First-principles data

| compound | symmetry | system | theory | remark | mean atomic volume [Å^3/atom] |
|---|---|---|---|---|---|
| triclinic CuH₁₀As₄O₁₆ | P1̄, triclinic | - | r2SCAN+rVV10 | - | 9.9 |
| tetragonal LaCu₄In₂ | I4/mmm, tetragonal | - | vdW-DF2 | - | 20.4 |
| tetragonal FePt₄Zn | P4/mmm, tetragonal | biaxially strained by -4.5% in the (001) plane | SCAN+rVV10 | - | 13.4 |
| monoclinic Cs₂MgGeO₄ | Pc, monoclinic | - | r²SCAN | - | 18.4 |
| K2SeCl4 | I4/mmm | - | r2SCAN+rVV10 | - | 28.7 |
| trigonal InAl₃P₃Sb | P3m1, trigonal | - | HSE | - | 23.8 |
| RuAgCu2 | P3m1 | - | r²SCAN | doubtful | 13.7 |
| monoclinic Gd₂GeO₅ | C2/c, monoclinic | - | r²SCAN | - | 14.6 |